LaCo2B2 (space group I4/mmm), at 12 GPa by GGA-PBEsol → mean atomic volume 11.9 Å³/atom
zinc tin tungsten selenide ZnSnWSe5 (space group P-1) by r2SCAN+rVV10 → mean atomic volume 23.8 Å³/atom
calcium manganese oxide Ca4Mn2O7 (space group Cmce), (001) facet, O termination above Ca2MnO2 by r2SCAN+U → on-site magnetic moment μ of the outermost Mn atoms 3.08 μ_B
strontium indium protactinium selenide Sr2In3PaSe6 (space group C2/m) by r2SCAN+rVV10 shifted to the HSE06 gap → refractive index n_a at 589 nm 3.00, refractive index n_b at 589 nm 3.01, n(589 nm, E ⊥ ab) 3.38